{"compound": "BaEuCu2S2F2", "space_group": "P4mm", "method": "r²SCAN", "electric field gradient V_zz at F [×10²¹ V/m²]": -1.99, "EFG asymmetry parameter η at the F site": 0.53}
{"compound": "C17H16O2S", "space_group": "P-1", "method": "r2SCAN+rVV10", "electric field gradient V_zz at S [×10²¹ V/m²]": -1.23, "EFG asymmetry parameter η at the S site": 0.14, "magnitude of C_Q(S) [MHz]": 2.06, "max. NQR freq. (S) [MHz]": 1.04}
{"compound": "C6H4O2NCl", "space_group": "P-1", "method": "r2SCAN+rVV10", "electric field gradient V_zz at N [×10²¹ V/m²]": -9.48, "EFG asymmetry parameter η at the N site": 0.16, "magnitude of C_Q(N) [MHz]": 4.68, "max. NQR freq. (N) [MHz]": 3.70, "electric field gradient V_zz at Cl [×10²¹ V/m²]": 33.9, "EFG asymmetry parameter η at the Cl site": 0.17}
{"compound": "CoLaC2", "space_group": "P41", "method": "r²SCAN", "electric field gradient V_zz at La [×10²¹ V/m²]": 6.32, "EFG asymmetry parameter η at the La site": 0.13, "magnitude of C_Q(La) [MHz]": 31.5, "max. NQR freq. (La) [MHz]": 6.73, "electric field gradient V_zz at Co [×10²¹ V/m²]": -4.78, "EFG asymmetry parameter η at the Co site": 0.51}
{"compound": "BeHBr", "space_group": "Cmc21", "method": "r2SCAN+rVV10", "electric field gradient V_zz at Be [×10²¹ V/m²]": -0.30, "EFG asymmetry parameter η at the Be site": 0.88, "magnitude of C_Q(Be) [MHz]": 0.381, "max. NQR freq. (Be) [MHz]": 0.214, "electric field gradient V_zz at H [×10²¹ V/m²]": 1.51, "EFG asymmetry parameter η at the H site": 0.30}
{"compound": "Ti2NpLiO8", "space_group": "C2/m", "method": "r²SCAN", "electric field gradient V_zz at Li [×10²¹ V/m²]": 0.136, "EFG asymmetry parameter η at the Li site": 0.51, "magnitude of C_Q(Li) [MHz]": 0.131, "max. NQR freq. (Li) [MHz]": 0.068, "electric field gradient V_zz at Np [×10²¹ V/m²]": 94.2, "EFG asymmetry parameter η at the Np site": 0.08}
{"compound": "ScTa2C2", "space_group": "C2/c", "method": "r²SCAN", "electric field gradient V_zz at Sc [×10²¹ V/m²]": -1.36, "EFG asymmetry parameter η at the Sc site": 0.68, "magnitude of C_Q(Sc) [MHz]": 7.21, "max. NQR freq. (Sc) [MHz]": 1.47, "electric field gradient V_zz at C [×10²¹ V/m²]": -0.98, "EFG asymmetry parameter η at the C site": 0.69}
{"compound": "Al6InCu6", "space_group": "Immm", "method": "r²SCAN", "electric field gradient V_zz at In [×10²¹ V/m²]": -0.71, "EFG asymmetry parameter η at the In site": 0.17, "magnitude of C_Q(In) [MHz]": 13.3, "max. NQR freq. (In) [MHz]": 2.21}